Computed values

Compound, Theory, Result
MoSTe on WSSe, r2SCAN+rVV10, areal binding energy 17.97 meV/Å²; van der Waals gap 3.798 Å; interface dipole -0.047 eV
bilayer with phosphorene on top of MgPSe3, r2SCAN+rVV10, areal binding energy 15.10 meV/Å²; van der Waals gap 3.516 Å; interface dipole 0.079 eV
bilayer with BiTeI on top of GeBi2Te4, r2SCAN+rVV10, areal binding energy 12.1 meV/Å²; van der Waals gap 3.65 Å; interface dipole 0.00483 eV
SnS2 on BiTeBr, r2SCAN+rVV10, areal binding energy 10.51 meV/Å²; van der Waals gap 3.417 Å